CaPd4Sn2 (I4/mcm) / PET-OMat-S (machine-learned potential) / second-order elastic constant C44 33.58 GPa / Poisson's ratio (Hill) 0.432 / v_L (polycrystal) 3.775 km s⁻¹ / shear sound speed (polycrystalline) 1.302 km s⁻¹ / elastic Debye temperature θ_D 161.9 K
nevskite (BiSe) (P-3m1) / r²SCAN+rVV10 / PDOS(E_F) of bismuth 6s orbitals per eV per atom of Bi 0.001 / PDOS(E_F) of bismuth 6p orbitals per eV per atom of Bi 0.096 / PDOS(E_F) of selenium 4p orbitals per eV per atom of Se 0.009
monoclinic AlTeI (20-1) (P21/c) / DFT (r2SCAN) / surface energy σ 0.09 J/m2
chalcopyrite silver selenogallate, antisite selenium on the gallium sublattice (Se_Ga), under the most favorable growth conditions for the defect / r²SCAN with HSE06 band edges / E_form at the VBM (q = +1) 1.12 eV / E_form at the VBM (q = 0) 1.62 eV / E_form at the VBM (q = -1) 2.42 eV
monoclinic KTlO (C2/m) / DFT (r2SCAN) / theoretical dE_g/d ln V 0.15 eV / theoretical logarithmic volume derivative of the minimum direct bandgap -1.52 eV
trigonal NbMo2Se2Te4 (P3m1), -3% biaxial strain parallel to (0001) / rVV10 / volume 24.8 Å3/atom
monoclinic hafnium tritelluride (HfTe3) (P21/m), (102) facet / DFT (LDA) (remark: perhaps lowered by a distortion) / surface energy σ 0.28 J/m2
orthorhombic Na2PbI4 (Cmmm), thallium substituting for lead (Tl_Pb) / hybrid DFT (HSE06) / (+/0) donor level above the valence band 0.71 eV / (+/0) donor level below the conduction band 2.86 eV / (0/-) acceptor level above the valence band 0.91 eV / (0/-) acceptor level below the conduction band 2.66 eV
rhombohedral H3SBr (R3m) / rVV10 / minimum optical phonon frequency ω_min at the Γ point (imaginary modes negative) 120.7 cm^-1
zinc-blende cadmium monosulfide, interstitial tantalum (Ta_i) / r²SCAN with HSE06 band edges (remark: further charges may be stable) / (3+/2+) triple donor level above the valence band 1.21 eV / (3+/2+) triple donor level below the conduction band 0.90 eV / (2+/+) double donor level above the valence band 1.82 eV / (2+/+) double donor level below the conduction band 0.29 eV
orthorhombic SrCrPa2O8 (Cmmm) / DFT (r2SCAN) / m_e* (DOS) 8.3 m₀ / effective density of states in the conduction band at room temperature 6e+20 cm^-3 / energy distance to the next-lowest conduction band with the same spin orientation 1.31 eV / hole effective mass m_h* 8.9 m₀ / m_dh* 10 m₀ / valence-band effective DOS at room temperature 7.9e+20 cm^-3
tetragonal Sr2PdH4 (I4/mmm) / hybrid DFT (HSE06) / theoretical bandgap energy 1.33 eV
orthorhombic Tl2AgBr2Cl2 (Pmm2) / r²SCAN+rVV10 / V_zz(Cl) 11.6 ×10²¹ V/m² / asymmetry parameter η of the Cl EFG tensor 0.12 / magnitude of e²qQ/h at the Cl site 23.0 MHz / highest NQR transition frequency for Cl 11.5 MHz
La5Si3 (I4/mcm) / optB88-vdW / formation enthalpy -0.60 eV/atom
elemental silicon (Si), single vacancy (V_Si), under the most favorable growth conditions for the defect / r²SCAN with HSE06 band edges (remark: In silicon so small a cell misses the pairing of the vacancy's bonds, so +1 comes out stable, which it isn't, and in r2SCAN the levels were 0.4 eV off) / formation energy (E_F = E_g/2) 4.10 eV
Sc6Si2TeSe3 (C2/m) / DFT (r2SCAN) / mean Bader atomic volume of scandium 11.6 Å³ / mean Bader atomic volume of silicon 30.7 Å³ / mean Bader atomic volume of tellurium 34.7 Å³ / mean Bader atomic volume of selenium 30.4 Å³
tetragonal Pt2AgIn (P4/mmm) / DFT (r2SCAN) / ε_2^inter(3 eV) 12 / ε_2^inter(5 eV) 5.9
trigonal BaSrCu2As2 (01-12) (P-3m1) / DFT (r2SCAN) / work function Φ 2.94 eV
monoclinic Y2SnSi (P21/m) / DFT (r2SCAN) / ε_2^inter(0.5 eV) 13 / ε_2^inter(0.75 eV) 25 / ε_2^inter(1 eV) 24 / ε_2^inter(1.25 eV) 14 / ε_2^inter(1.5 eV) 13 / ε_2^inter(2 eV) 13
tetragonal Mg5Ag3 (I4/mmm) / DFT (r2SCAN) / n(Ag 4d) per atom summed over filled states 9.9 / mean energy of the filled silver 4d states measured from the Fermi level -5.39 eV
orthorhombic WRuAl2 (Cmcm) / BLYP / mean density of states in a window of roughly ±0.2 eV centred on E_F 0.800 states/eV per atom
hexagonal BaPtAu3 (P63/mmc) / DFT (r2SCAN) / K_0 93 GPa
trigonal Fe4NiIr7 (P-3m1) / r²SCAN + SOC / nickel orbital moment m_orb for S ∥ c 0.062 μ_B
rhombohedral Mg3Nb2 (R-3m) / hybrid DFT (HSE06) (remark: without LO-TO splitting) / ω_max(Γ) 260 cm^-1